{"compound": "RbCoF3", "space_group": "Cmcm", "method": "r2SCAN+U", "magnetization M [μB/atom]": 0.20}
{"compound": "F2 O1 Te1", "space_group": "P21", "method": "perturbation theory for the dielectric response (r2SCAN)", "optical dielectric constant entering the Fröhlich polaron model": 3.24}
{"compound": "MnCrF5 (manganese chromium fluoride)", "space_group": "C2/c", "method": "r2SCAN+U", "effective valence band density of states (300 K) [per cm³]": 1.4e+20, "energy offset ΔE to the next same-spin valence band [eV]": 0.33, "magnitude of the VBM offset between spin channels [eV]": 2.67}
{"compound": "Au3SnP7 (gold tin phosphide)", "space_group": "P21/m", "system": "(010)-oriented surface, terminated by AuSnP over Au", "method": "DFT-r2SCAN", "vacuum work function [eV]": 4.56}
{"compound": "K2PtH4 (potassium platinum hydride)", "space_group": "P42/mnm", "system": "(100)-oriented surface, slab thickness = 5.6 Å", "method": "MS2", "E_vac − E_VBM [eV]": 4.65}
{"compound": "ordered Hf0.5Ti0.5Li", "space_group": "P4mm", "method": "HSE12s", "theoretical band gap [eV]": 0.00}
{"compound": "Cl8 I1 Pa2", "space_group": "C2/m", "method": "r2SCAN+rVV10", "magnetization M [μB/atom]": 0.09}
{"compound": "Ba2GaAl", "space_group": "R3m", "system": "+4.5% biaxial strain in the (0001) plane", "method": "mBEEF", "N(E) within ~0.2 eV of EF [states/eV per atom]": 0.531, "average in-plane stress (tensile positive) [GPa]": 2.496}